r2SCAN run on NbWMo2 [Fm-3m] finished: minimum optical phonon frequency ω_min at the Γ point (imaginary modes negative) = 187.4 cm^-1, electron-phonon coupling parameter = 0.279, electronic mean free path at room temperature = 16.22 nm
PBE run on hexagonal close-packed Re finished: minimum optical phonon frequency ω_min at the Γ point (imaginary modes negative) = 81.24 cm^-1
PBEsol run on W₂TiTa [P4/mmm] finished: minimum optical phonon frequency ω_min at the Γ point (imaginary modes negative) = 115.9 cm^-1, phonon-limited in-plane resistivity ρab at room temperature = 12.53 micro-ohm cm, phonon resistivity ρph parallel to c at room temperature = 11.69 micro-ohm cm, electron-phonon coupling parameter = 0.722, electronic mean free path at room temperature = 4.495 nm
SevenNet-l3i5 (machine-learned potential) run on MgBaAs [I4/mmm] finished: minimum optical phonon frequency ω_min at the Γ point (imaginary modes negative) = -98.49 cm^-1
PBEsol run on rhombohedral NaN₃, P = 6 GPa finished: minimum optical phonon frequency ω_min at the Γ point (imaginary modes negative) = 147.6 cm^-1
PBEsol run on Al₂YN₃ [P3̄m1] finished: minimum optical phonon frequency ω_min at the Γ point (imaginary modes negative) = 138.1 cm^-1
PBEsol run on YNaSe₂ [R3̄m] finished: minimum optical phonon frequency ω_min at the Γ point (imaginary modes negative) = 119.7 cm^-1, orientationally averaged electronic relative permittivity εr,∞ = 6.211, coefficient of linear expansion at room temperature averaged over the three principal axes = 18.39 10⁻⁶/K, in-plane (⊥ c) coefficient of linear thermal expansion at room temperature = 13.82 10⁻⁶/K, CTE ∥ c at room temperature = 27.52 10⁻⁶/K, heat-capacity-weighted average of the mode Grüneisen parameters at room temperature = 1.395
PBEsol run on B3AlN4 [P3m1] finished: minimum optical phonon frequency ω_min at the Γ point (imaginary modes negative) = 196.8 cm^-1, isotropic average of the lattice thermal conductivity tensor at room temperature = 168.3 W/(m·K), lattice thermal conductivity perpendicular to the c axis at room temperature = 203.7 W/(m·K), κph ∥ c at room temperature = 97.59 W/(m·K), average κL at room temperature (isotopically pure) = 189.1 W/(m·K)